Calculations on Sc3HfAl4 [Pmma] with r²SCAN yield an energy above hull of 49 meV/atom, a cohesive energy of 4.53 eV/atom, a states at Fermi level of 0.57 per eV per atom, an unenhanced Sommerfeld coefficient of 10.72 mJ/(mol K²), a density of 4.59 g/cm³ and a formation energy with spin-orbit coupling of -0.429 eV/atom.